First-principles data

Crystal	Space group	Functional	Result
ZnMgS2	P-4m2, No. 115	r²SCAN+rVV10	unit cell volume (4 atoms) 83.60 Å³
PdAu3	P-6m2	LDA	unit cell volume 64.26 Å³; number of formula units Z 1; volume per atom 16.06 Å³